Calculated properties

formula & space group & case & functional & lowest zone-centre optic mode frequency (negative when imaginary) [cm-1] \\
\hline
ordered In0.5Ga0.5Te & I4/mcm & uniaxial strain ∥ [100]: -1.5%, transverse dimensions constant & BEEF-vdW & -26.70 \\
BaPtTe & P63/mmc & - & DFT (PBEsol) & 45.35 \\
NaPS2 & R3m & - & PET-OMAD-S (machine-learned potential) & -96.31 \\
LaAgGa2Al & I-4m2 & - & DFT (r2SCAN) & 65.74 \\